Calculated properties

When Sc2BiAlO6 [P-6m2] is calculated with r2SCAN, the cell volume V is 128.8 Å³, the number of formula units Z is 1 and the volume per atom is 12.88 Å³.